According to r²SCAN, Mg4ScSr [#216] has a Re ε_r at 633 nm wavelength of 0.94 and an ε″(633 nm) of 7.9.

According to HSE06+SOC, valence-band holes in NbAg3S4 [#215] has a Seebeck coefficient (1e+18 cm⁻³ doping, 900 K) of 738 μV/K, a Seebeck coefficient (1e+19 cm⁻³ doping, 900 K) of 540 μV/K, a Seebeck coefficient (1e+20 cm⁻³ doping, 900 K) of 343 μV/K and a Seebeck coefficient (1e+21 cm⁻³ doping, 900 K) of 156 μV/K.

At the r²SCAN level, RuBiSr2O6 [#12] shows a magnetic moment per atom of 0.00 μ_B/atom.

At the HSE06+SOC level, holes in Sr2FeH6 [Fm-3m] (remark: The holes are so heavy that they may hop rather than move in bands, which the calculation assumes) shows a maximum power factor divided by relaxation time at 300 K of 3.0 ×10¹⁰ W/(m K² s), a maximum power factor divided by relaxation time at 600 K of 4.3 ×10¹⁰ W/(m K² s) and a maximum power factor divided by relaxation time at 900 K of 4.8 ×10¹⁰ W/(m K² s).